Computed values

Within HSE06 with spin–orbit coupling, holes in rhombohedral tetraboron carbide is found to have a maximum S²σ/τ at 300 K of 35 ×10¹⁰ W/(m K² s), a maximum S²σ/τ at 600 K of 66 ×10¹⁰ W/(m K² s) and a maximum S²σ/τ at 900 K of 95 ×10¹⁰ W/(m K² s). Holes in SrCeO3 [Pnma] was studied in r2SCAN with spin–orbit coupling, where its maximum S²σ/τ at 300 K equals 14 ×10¹⁰ W/(m K² s) and its maximum S²σ/τ at 600 K equals 27 ×10¹⁰ W/(m K² s). Holes in monoclinic LaGeS3 [P2_1/c, #14] was studied in r2SCAN with spin–orbit coupling, where its maximum S²σ/τ at 300 K equals 4.2 ×10¹⁰ W/(m K² s), its maximum S²σ/τ at 600 K equals 9.3 ×10¹⁰ W/(m K² s) and its maximum S²σ/τ at 900 K equals 12 ×10¹⁰ W/(m K² s). Holes in orthorhombic calcium diazide [Fddd, #70] was studied in HSE06 with spin–orbit coupling, where its maximum S²σ/τ at 300 K equals 27 ×10¹⁰ W/(m K² s), its maximum S²σ/τ at 600 K equals 36 ×10¹⁰ W/(m K² s) and its maximum S²σ/τ at 900 K equals 41 ×10¹⁰ W/(m K² s). Within HSE06 with spin–orbit coupling, electrons in Dion–Jacobson rubidium calcium niobate is found to have a largest ratio of power factor to scattering time at 300 K with a thermopower of at least 100 μV/K in magnitude of 4.0 ×10¹⁰ W/(m K² s) and a largest ratio of power factor to scattering time at 600 K with a thermopower of at least 100 μV/K in magnitude of 12 ×10¹⁰ W/(m K² s). Holes in orthorhombic LuSBr [Pmmn, #59] was studied in HSE06 with spin–orbit coupling, where its maximum S²σ/τ at 300 K equals 4.9 ×10¹⁰ W/(m K² s), its maximum S²σ/τ at 600 K equals 16 ×10¹⁰ W/(m K² s) and its maximum S²σ/τ at 900 K equals 29 ×10¹⁰ W/(m K² s). Holes in hexagonal bismuth orthophosphate [P3_121, #152] was studied in r2SCAN with spin–orbit coupling, where its maximum S²σ/τ at 300 K equals 9.9 ×10¹⁰ W/(m K² s), its maximum S²σ/τ at 600 K equals 15 ×10¹⁰ W/(m K² s) and its maximum S²σ/τ at 900 K equals 17 ×10¹⁰ W/(m K² s). Within HSE06 with spin–orbit coupling, holes in monoclinic vanadium diarsenide [C2/m, #12] is found to have a maximum S²σ/τ at 300 K of 4.4 ×10¹⁰ W/(m K² s), a maximum S²σ/τ at 600 K of 14 ×10¹⁰ W/(m K² s) and a maximum S²σ/τ at 900 K of 19 ×10¹⁰ W/(m K² s). Electrons in monoclinic Sr2ScNbO6 [C2/m, #12] was studied in HSE06 with spin–orbit coupling, where its maximum S²σ/τ at 300 K equals 24 ×10¹⁰ W/(m K² s), its maximum S²σ/τ at 600 K equals 62 ×10¹⁰ W/(m K² s) and its maximum S²σ/τ at 900 K equals 95 ×10¹⁰ W/(m K² s). Within r2SCAN with spin–orbit coupling, electrons in rhombohedral La2OSeF2 [R-3m, #166] is found to have a maximum S²σ/τ at 300 K of 7.0 ×10¹⁰ W/(m K² s), a maximum S²σ/τ at 600 K of 11 ×10¹⁰ W/(m K² s) and a maximum S²σ/τ at 900 K of 12 ×10¹⁰ W/(m K² s). Within HSE06 with spin–orbit coupling, electrons in monoclinic Sb2OTe2 [C2/m, #12] is found to have a maximum S²σ/τ at 300 K of 16 ×10¹⁰ W/(m K² s), a maximum S²σ/τ at 600 K of 30 ×10¹⁰ W/(m K² s) and a maximum S²σ/τ at 900 K of 40 ×10¹⁰ W/(m K² s). Electrons in triclinic C14H28N2O12Zn [P-1, #2] was studied in r2SCAN with spin–orbit coupling (remark: The electrons are so heavy that they may hop rather than move in bands, which the calculation assumes), where its maximum S²σ/τ at 300 K equals 1.2 ×10¹⁰ W/(m K² s), its maximum S²σ/τ at 600 K equals 0.68 ×10¹⁰ W/(m K² s) and its maximum S²σ/τ at 900 K equals 0.46 ×10¹⁰ W/(m K² s). Within HSE06 with spin–orbit coupling, holes in YMgIn [P-62m] is found to have a maximum S²σ/τ at 300 K of 2.9 ×10¹⁰ W/(m K² s), a maximum S²σ/τ at 600 K of 8.0 ×10¹⁰ W/(m K² s) and a maximum S²σ/τ at 900 K of 11 ×10¹⁰ W/(m K² s). Within r2SCAN with spin–orbit coupling, electrons in orthorhombic Ag3NbSe2S2 [Cmm2, #35] is found to have a maximum S²σ/τ at 300 K of 13 ×10¹⁰ W/(m K² s), a maximum S²σ/τ at 600 K of 21 ×10¹⁰ W/(m K² s) and a maximum S²σ/τ at 900 K of 21 ×10¹⁰ W/(m K² s). Electrons in hexagonal Ba2InAlO5 [P6_3/mmc, #194] was studied in HSE06 with spin–orbit coupling, where its maximum S²σ/τ at 300 K equals 2.9 ×10¹⁰ W/(m K² s), its maximum S²σ/τ at 600 K equals 7.5 ×10¹⁰ W/(m K² s) and its maximum S²σ/τ at 900 K equals 12 ×10¹⁰ W/(m K² s). Holes in hexagonal Sc2O2Se [P6_3/mmc, #194] was studied in HSE06 with spin–orbit coupling, where its maximum S²σ/τ at 300 K equals 5.3 ×10¹⁰ W/(m K² s), its maximum S²σ/τ at 600 K equals 15 ×10¹⁰ W/(m K² s) and its maximum S²σ/τ at 900 K equals 30 ×10¹⁰ W/(m K² s).